Computed values

Formula	Space group	Functional	Result
Be$_2$Zn$_5$S$_7$	R3m	r2SCAN+rVV10	unit-cell volume (hexagonal axes, Z = 3) 753.4 Å³
BaPbZr$_2$O$_6$	Amm2	PBEsol	unit-cell volume 291.2 Å³; number of atoms in the cell 20; volume per atom 14.56 Å³
Ga$_3$P$_2$As	I$\bar{4}$m2	LDA	unit-cell volume 249.2 Å³; number of atoms in the cell 12; volume per atom 20.77 Å³
WB$_4$	P6$_3$/mmc	PBE0	unit-cell volume (10 atoms) 81.80 Å³
Co$_2$ZrSi$_2$	I4/mmm	SevenNet-l3i5 (machine-learned potential)	unit-cell volume (10 atoms) 135.8 Å³
In3Sn	Pm-3m	PBEsol	unit-cell volume (Z = 1) 103.4 Å³
NiAgCu$_2$In$_2$	P3m1	HSE06	unit-cell volume 93.60 Å³; number of formula units Z 1; volume per atom 15.60 Å³
ScTiTaMoC4	P63mc	r2SCAN	unit-cell volume (16 atoms) 173.8 Å³; volume per atom 10.86 Å³
beta-tin Ge	I4$_1$/amd	r2SCAN	unit-cell volume (4 atoms) 74.33 Å³
CrB	Cmcm	r2SCAN	unit-cell volume 65.67 Å³; number of atoms in the cell 8; volume per atom 8.209 Å³
ScBr$_2$I	C2/m	rev-vdW-DF2	unit-cell volume (16 atoms) 526.3 Å³
CaMgSi	P4/nmm	r2SCAN	unit-cell volume 139.8 Å³; number of atoms in the cell 6; volume per atom 23.30 Å³